Computed values

compound & symmetry & functional & remark & result \\
\hline
TiPd & P4/nmm, No. 129 & GAM & doubtful: it relaxed to a cell whose proportions differ from the given one's by over 8% & cell volume V 65.15 Å³; number of formula units Z 2 \\
GdAu$_{3}$O$_{6}$ & P-3m1, No. 164 & DFT (r2SCAN) & - & cell volume V 144.3 Å³; number of formula units Z 1; volume per atom 14.43 Å³ \\
CsRbAuBr & F-43m, No. 216 & OFR2 & - & cell volume V 574.1 Å³; number of formula units Z 4 \\
demicheleite-(Cl) (bismuth sulfide chloride) & - & HSEsol & - & cell volume V (Z = 4) 310.1 Å³ \\
Y$_{5}$Cu$_{4}$Zn & P4/mmm, No. 123 & DFT (r2SCAN) & - & cell volume V (10 atoms) 211.3 Å³ \\
SrSm$_{2}$Al$_{2}$O$_{7}$ & I4/mmm, No. 139 & DFT (r2SCAN) & - & cell volume V 274.3 Å³; number of atoms in the cell 24; volume per atom 11.43 Å³ \\
Sr4Cu4Sb3As & I4mm & DFT (PBEsol) & - & cell volume V (24 atoms) 574.3 Å³; volume per atom 23.93 Å³ \\
monoclinic gallium sesquisulfide & - & DFT (PBEsol) & - & cell volume V (Z = 4) 424.5 Å³; volume per atom 21.23 Å³ \\
Sr$_{3}$ZrTi$_{2}$N$_{6}$ & Pmmn, No. 59 & DFT (r2SCAN) & - & cell volume V (Z = 2) 367.0 Å³ \\
Fe$_{2}$Te$_{3}$O$_{12}$ & P2$_{1}$/c, No. 14 & r2SCAN+rVV10 & not the ground state & cell volume V 990.4 Å³; number of atoms in the cell 68; volume per atom 14.56 Å³ \\
Hf$_{2}$Ti$_{5}$IrSi$_{8}$ & Pm, No. 6 & DFT (r2SCAN) & - & cell volume V (16 atoms) 241.8 Å³ \\
Ce$_{2}$PuO$_{4}$Se & P4/mmm, No. 123 & r2SCAN+U & - & cell volume V (8 atoms) 138.4 Å³; volume per atom 17.30 Å³ \\
BiMgO$_{2}$F & P4mm, No. 99 & r2SCAN+rVV10 & - & cell volume V (5 atoms) 69.30 Å³ \\
KLaPbF6 & P3 & PET-MAD-S 1.6 (machine-learned potential) & - & cell volume V 139.9 Å³; number of formula units Z 1; volume per atom 15.54 Å³ \\
MnSiTeO$_{6}$ & P-31c, No. 163 & r2SCAN+U+rVV10 & - & cell volume V (Z = 2) 192.1 Å³ \\
Y$_{2}$AlCo$_{3}$ & R-3m, No. 166 & DFT-LDA & - & cell volume V (hexagonal axes) 267.7 Å³; number of formula units Z 3 \\
V$_{3}$RhPt$_{4}$ & Amm2, No. 38 & DFT (PBEsol) & - & cell volume V (Z = 2) 223.1 Å³ \\
BaIn$_{2}$P$_{2}$ & P6$_{3}$/mmc, No. 194 & DFT (r2SCAN) & - & cell volume V 281.3 Å³; number of atoms in the cell 10; volume per atom 28.13 Å³ \\
germanium(IV) nitride & I-43d, No. 220 & revTPSS & - & cell volume V (Z = 4) 325.6 Å³ \\
copper chromium disulfide & R3m, No. 160 & DFT-LDA & - & cell volume V (hexagonal axes, Z = 3) 183.0 Å³ \\
BaSrZnGa & R3m, No. 160 & DFT-LDA & - & cell volume V (hexagonal axes) 391.3 Å³; number of atoms in the cell 12 \\
WMoSe2Te2 & P-6m2 & PBE+D3(BJ) & - & cell volume V 131.2 Å³; number of formula units Z 1; volume per atom 21.87 Å³ \\
Cu$_{2}$CdSnSeTe$_{3}$ & Cm, No. 8 & DFT (r2SCAN) & - & cell volume V 460.5 Å³; number of formula units Z 2; volume per atom 28.78 Å³ \\
Fe$_{3}$Cr$_{2}$Ti(PO$_{4}$)$_{6}$ & P1, No. 1 & r2SCAN+U & - & cell volume V 431.3 Å³; number of atoms in the cell 36 \\
RuSi & C2/m & vdW-DF-cx & - & cell volume V 119.3 Å³; number of formula units Z 4; volume per atom 14.92 Å³ \\
Bi$_{2}$CoO$_{5}$ & P1, No. 1 & r2SCAN+U+rVV10 & - & cell volume V (Z = 4) 411.8 Å³ \\
Ti$_{3}$ReAu$_{2}$ & P4/mmm, No. 123 & HISS & - & cell volume V 98.64 Å³; number of formula units Z 1 \\
EuCO3 & R3m & MACE-MPA-0 (machine-learned potential) & - & cell volume V (hexagonal axes) 198.0 Å³; number of formula units Z 3 \\
MgPdIn$_{3}$ & C2/m, No. 12 & r2SCAN+rVV10 & - & cell volume V (Z = 4) 445.2 Å³; volume per atom 22.26 Å³ \\
gadolinium scandate & Pnma, No. 62 & rigid-ion Morse (force field) & - & cell volume V (Z = 4) 254.0 Å³ \\
Rb$_{5}$Gd$_{2}$Sc$_{3}$O$_{10}$ & C2/m, No. 12 & r2SCAN+rVV10 & - & cell volume V 625.6 Å³; number of atoms in the cell 40 \\
Cd4AgAl3 & P4/mmm & PET-MAD-S 1.6 (machine-learned potential) & - & cell volume V 152.0 Å³; number of formula units Z 1 \\